DFT results

r2SCAN+U shifted to the HSE06 gap gives Sr2LaMoO6 (C2/m) a n∞ of 2.15, a high-frequency dielectric constant ε∞ of 4.60, an index of refraction n for 589 nm light of 2.24, a long-wavelength Δn of 0.089, a Δn(589 nm) of 0.107 and a threshold energy for direct absorption of 1 per micrometer of 3.23 eV.
r2SCAN shifted to the HSE06 gap gives Rb3Sr2RhO6 (C2/m) a n∞ of 2.25, a high-frequency dielectric constant ε∞ of 5.07, an index of refraction n for 589 nm light of 1.47, a long-wavelength Δn of 0.195, a Δn(589 nm) of 1.143 and a threshold energy for direct absorption of 1 per micrometer of 1.69 eV.
r2SCAN shifted to the HSE06 gap gives Ca2NiH4 (C2/c) a n∞ of 2.31, a high-frequency dielectric constant ε∞ of 5.34, an index of refraction n for 589 nm light of 2.68, a long-wavelength Δn of 0.064, a Δn(589 nm) of 0.219 and a threshold energy for direct absorption of 1 per micrometer of 2.23 eV.
r2SCAN+rVV10 shifted to the HSE06 gap predicts that Cs2LaBiSe4 (P2/m) has a n∞ of 2.56, a high-frequency dielectric constant ε∞ of 6.57, an index of refraction n for 589 nm light of 2.85, a long-wavelength Δn of 0.189, a Δn(589 nm) of 0.317 and a threshold energy for direct absorption of 1 per micrometer of 2.71 eV.
r2SCAN+rVV10 shifted to the HSE06 gap predicts that K3Mg2Br7 (Cmmm) has a n∞ of 1.74, a high-frequency dielectric constant ε∞ of 3.04, an index of refraction n for 589 nm light of 1.78, a long-wavelength Δn of 0.008, a Δn(589 nm) of 0.008 and a V-number of 34.
r2SCAN shifted to the HSE06 gap predicts that CsRb3Zn2H8 (P-3m1) has a n∞ of 1.66, a high-frequency dielectric constant ε∞ of 2.76, an index of refraction n for 589 nm light of 1.70, a long-wavelength Δn of 0.026, a Δn(589 nm) of 0.035 and a V-number of 22.
r2SCAN+rVV10 shifted to the HSE06 gap predicts that NaAg2SnCl8 (P2/m) has a n∞ of 3.02, a high-frequency dielectric constant ε∞ of 9.10, an index of refraction n for 589 nm light of 1.95, a long-wavelength Δn of 2.321, a Δn(589 nm) of 0.193 and a threshold energy for direct absorption of 1 per micrometer of 0.50 eV.
r2SCAN shifted to the HSE06 gap predicts that CaLuGaO4 (Pnma) has a n∞ of 1.82, a high-frequency dielectric constant ε∞ of 3.30, an index of refraction n for 589 nm light of 1.84, a long-wavelength Δn of 0.010, a Δn(589 nm) of 0.010 and a V-number of 48.